Computed values

rVV10 run on MnPdO4 [C2/m], sheet, 2 layers (remark: not the ground state; doubtful) finished: hole effective mass (harmonic mean over directions) = 3.346 m_e
r2SCAN meta-GGA run on Pb3BiIr4O14 [R-3m] finished: E_form = -1.10 eV per atom
r²SCAN+rVV10 run on ZrTe2(0001)/PbCl2(101) finished: smallest cross-interface atomic separation = 3.35 Å, interfacial dipole = -0.16 eV
r2SCAN meta-GGA run on HgNaFr2F6 [Fm-3m, cubic] finished: electronic DOS at the Fermi energy = 0.66 per eV per atom